{"compound": "Sc5Ga3O12", "space_group": "Ia-3d", "method": "HSE06", "calculated band gap [eV]": 5.31}
{"compound": "CaRh2Ge2", "space_group": "I4/mmm", "method": "PBEsol", "density [g/cm³]": 7.398, "mean distance to the nearest neighbour [Å]": 2.581, "lattice constant a [Å]": 4.119, "lattice constant c [Å]": 10.35, "mean distance from the Ge site to its 5 nearest neighbours [Å]": 2.463}
{"compound": "AlH3", "space_group": "R-3c", "system": "+2% biaxial strain in the (10-10) plane, other dimensions held", "method": "LDA", "energy relative to the unstrained cell [meV/atom]": 1.606, "mean in-plane stress, positive in tension [GPa]": 2.544}
{"compound": "BaRuSbF", "space_group": "P4/nmm", "method": "r²SCAN", "shear modulus [GPa]": 32, "Young's modulus [GPa]": 83}